Simulation summary

crystal  method  remark  result
ML SnSe2/TaN (100)  r2SCAN+rVV10  the sheet didn't stay whole  spacing 2.443 Å; work function of the contact 3.182 eV; change of vacuum level on adding the sheet 1.930 eV
Ni(001) on MgCO3(10−14) (calcite structure)  r2SCAN+rVV10  -  spacing 2.17 Å
bixbyite-type In2O3 (110) covered by TiN (001)  r2SCAN+rVV10  -  spacing 1.91 Å
polar orthorhombic hafnia-type HfO2 (100) covered by Ag (111)  r2SCAN+rVV10  -  spacing 2.21 Å
Ti-terminated Ti2AlC (0001) covered by Sn (100)  r2SCAN+rVV10  -  spacing 2.33 Å
LaAlO3 (10−14) covered by Rh (111)  r2SCAN+rVV10  -  spacing 1.96 Å
BeAl2O4 (101) covered by Pd (111)  r2SCAN+rVV10  -  spacing 1.56 Å
rock salt-type TaN (110) covered by Ag (001)  r2SCAN+rVV10  -  spacing 2.17 Å
LaAlO3 (11−20) covered by Zn (0001)  r2SCAN+rVV10  -  spacing 2.35 Å
Na(110) on SrHfO3(001) (orthorhombic perovskite structure)  r2SCAN+rVV10  -  spacing 1.69 Å
tetragonal zirconia-type ZrO2 (101) covered by Co (0001)  r2SCAN+rVV10  -  spacing 1.75 Å
Sc(0001) on Si2N2O(110) (sinoite structure)  r2SCAN+rVV10  -  spacing 1.73 Å